- ABW-type CsAlSiO4: r2SCAN meta-GGA frequency of the strongest IR mode 961 cm-1, infrared intensity IIR of the strongest IR-active phonon 982 km/mol, IR intensity summed over all modes 4442 km/mol, highest infrared-active longitudinal optical mode frequency 1163 cm-1
- RhSF in P3m1, at 300 K: r2SCAN+rVV10 median group speed of heat-carrying modes in the direction of best heat conduction 2.8 km s⁻¹, median relaxation time of heat-carrying phonons along the highest-κ direction 15 ps